First-principles data

Calculations on Mg2ThTe4 (space group I422) with r2SCAN+rVV10 yield a unit-cell volume of 426.3 Å³ and a number of formula units Z of 2.

Calculations on Mn3Al2Ge (space group Cmmm) with r²SCAN yield a unit-cell volume of 159.6 Å³ and a number of atoms in the cell of 12.